| crystal | symmetry | case | method | result | experimental value |
|---|---|---|---|---|---|
| ZnSnP2 | P-4m2 | holes | HSE06 + spin-orbit coupling | S (600 K, doping 1e+18 cm⁻³) 604 μV K⁻¹; S (600 K, doping 1e+19 cm⁻³) 408 μV K⁻¹; S (600 K, doping 1e+20 cm⁻³) 224 μV K⁻¹; S (600 K, doping 1e+21 cm⁻³) 81 μV K⁻¹ | - |
| CuBC4N4 (copper(I) tetracyanoborate) | No. 215 | - | optB86b-vdW | mass density 1.88 g/cm^3; decomposition energy ΔEd (compound minus competing phases) 507 meV/atom | density = 1.849 g/cm³ (from X-ray cell) |
| Hf3TaNi2 | Fmm2 | - | r²SCAN | optical reflectivity R at 450 nm 54 %; optical reflectivity R at 550 nm 61 %; optical reflectivity R at 633 nm 63 %; optical reflectivity R at 650 nm 63 % | - |
| SnGe7Se8 | Cm | - | rev-vdW-DF2 | average electron effective mass 0.23 m₀ | - |
| Rb3Ta2AsS11 | Cc | on the r2SCAN+rVV10 structure | G0W0@HSE06 | computed electronic band gap 3.56 eV | optical gap = 2.21 eV (powder, electronic absorption spectroscopy) |
| Ag4AuAl | No. 65 | - | r²SCAN | shortest Au–Al distance 2.81 Å; shortest Ag–Ag bond length 2.82 Å | - |
| AlTe (aluminium monotelluride) | No. 225 | -1.5% uniaxial strain along [001] | SCAN | cell volume per atom 24.4 A^3/atom | - |
| Nb8Ir | No. 69 | - | r²SCAN | average imaginary part of the interband relative permittivity (800–2500 nm) 54 | - |